Simulation summary

| compound | symmetry | functional | result |
|---|---|---|---|
| C1 Ga1 Sb1 Sc4 | Cmcm | r²SCAN | volume 20 Å³/atom |
| ZnFe(PO4)2 | P21/m | r2SCAN+U | magnetisation 0.34 T; spin polarisation at Fermi level 99 % |
| Ni3 Pd1 Rh1 | P$\bar{1}$ | r²SCAN | elastic constant (C11) 353 GPa; elastic constant (C12) 136 GPa; elastic constant (C13) 153 GPa; elastic constant (C22) 358 GPa; elastic constant (C23) 137 GPa; elastic constant (C33) 349 GPa |
| B2 P1 Sb1 | I$\bar{4}$2d | PET-OMAD-S (machine-learned potential) | shear modulus (Hill average) 93.84 GPa; Young's modulus (Hill average) 228.5 GPa; elastic constant C11 241.4 GPa; elastic constant C12 76.69 GPa; elastic constant C13 90.07 GPa; elastic constant C33 216.5 GPa |